compound, space group, case, method, "defect's donor level by HSE06, below the conduction-band bottom [eV]", "distance of the anion vacancy's deepest level from a band edge, by HSE06 [eV]"
Hf7SnO16, P1, O vacancy, the study of a defect in HSE06 (with r2SCAN's lattice and size correction), 2.33, 2.33